* PaRb₂S₃ (C2/m): r2SCAN+rVV10 formation energy relative to the convex hull 0.0 meV/atom, crystal binding energy relative to isolated atoms 4.73 eV atom⁻¹, theoretical density 4.58 g/cm^3, formation energy per atom including spin-orbit coupling -1.765 eV atom⁻¹
* ReK₂Cl₅F (I4mm): r2SCAN+rVV10 potassium 3p occupation number per atom 6.0, VBM-referenced center of mass of the occupied K 3p partial DOS -13.00 eV, rhenium 5d occupation number per atom 4.8, VBM-referenced center of mass of the occupied Re 5d partial DOS -3.30 eV, chlorine 3p occupation number per atom 5.5, VBM-referenced center of mass of the occupied Cl 3p partial DOS -3.15 eV
* C₂₁H₁₅NS₂ (P1̄): r2SCAN+rVV10 sulfur 3p occupation number per atom 3.9, VBM-referenced center of mass of the occupied S 3p partial DOS -3.42 eV
* AsTeF (P6₃mc): HSE06 hybrid DFT theoretical direct band gap 1.896 eV
* CoLi₂Rb₂O₄ (P1̄): r2SCAN+U effective hole mass parallel to b 3.5 m0
* C₈HKN₄O₂ (P2₁/c): r2SCAN+rVV10 potassium 3p occupation number per atom 6.0, VBM-referenced center of mass of the occupied K 3p partial DOS -11.84 eV, carbon 2p occupation number per atom 2.3, VBM-referenced center of mass of the occupied C 2p partial DOS -5.74 eV, oxygen 2p occupation number per atom 4.6, VBM-referenced center of mass of the occupied O 2p partial DOS -4.08 eV
* RhCr (Pmma), shear strain of +1.8% between the [010] and [001] directions: PET-OMat-S (machine-learned potential) strain energy Es 0.960 meV/atom, shear stress τ 1.341 GPa
* CoFe (Fd3̄m): r2SCAN meta-GGA DOS(EF) 0.64 per eV per atom
* Sn₂ZrS₂Se₄ (P3m1): DFT-LDA mh* (harmonic average over directions) 0.554 m0
* PdAg₄F₇ (P1): r2SCAN meta-GGA me* at 11° from [110] 2.4 m0, electron mass 12° off the ab-plane normal 3.9 m0, me* at 24° from [11̄0] 18 m0
* Cu alloyed with Cl (T = 550 K): r2SCAN meta-GGA intergranular segregation free energy -1.09 eV, E_seg at the most stable site -1.34 eV, volume misfit of the solute atom 8.57 Å³
* VGa₂Br₂Cl₆ (P3̄): r2SCAN+U+rVV10 Weiss temperature -5.1 K